Formula & Space group & Functional & Result \\
\hline
anti-Ruddlesden-Popper Sr4Sb2O & I4/mmm & r²SCAN & unit cell volume (Z = 2) 431.0 Å³ \\
ZnGeSbP & I2₁2₁2₁, #24 & mBEEF & unit cell volume (Z = 4) 384.4 Å³ \\
TaAu2 & P21/m & PET-OMat-S (machine-learned potential) & unit cell volume (6 atoms) 106.2 Å³ \\
MgCuK₂Br₅ & Cmc2₁, #36 & r2SCAN+rVV10 & unit cell volume 1002 Å³; number of atoms in the cell 36 \\
cubic ZrSrO₃ & Pm3̄m, #221 & revPBE & unit cell volume 73.50 Å³; number of formula units Z 1; volume per atom 14.70 Å³ \\
Al₂Ru₆Eu₃ & Im3̄m, #229 & PBE+U & unit cell volume (Z = 4) 814.0 Å³ \\
ZrAl₂BaO₆ & P4/mmm, #123 & GGA-PBEsol & unit cell volume 104.5 Å³; number of formula units Z 1 \\
SrAs₂S₄ & P1, #1 & r²SCAN & unit cell volume 185.1 Å³; number of atoms in the cell 7 \\